Ga4MnRu5 (P4/mmm) was studied in r2SCAN, where its average Mn Bader charge equals 0.74 e, its average Ru Bader charge equals -0.58 e and its average Ga Bader charge equals 0.54 e.
BeNa2O4Si (P21/c) was studied in r2SCAN shifted to the HSE06 gap, where its refractive index n (λ → ∞) equals 1.56, its high-frequency dielectric constant equals 2.43, its n(589 nm) equals 1.57, its birefringence in the long-wavelength limit equals 0.006, its Δn at 589 nm equals 0.006 and its Abbe no. equals 73.
HfNbS4 (P-3m1) (+1.6% uniaxial strain along [1-100]) was studied in MS1, where its D(E) averaged from about 0.4 eV below to about 0.4 eV above E_F equals 0.347 states/eV per atom.
Within r2SCAN+rVV10 shifted to the HSE06 gap, PbFCl-type FIPb is found to have a refractive index n (λ → ∞) of 2.34, a high-frequency dielectric constant of 5.49, a n(589 nm) of 2.47, a birefringence in the long-wavelength limit of 0.263, a Δn at 589 nm of 0.323 and an E_onset (direct absorption, α = 1/μm) of 3.62 eV.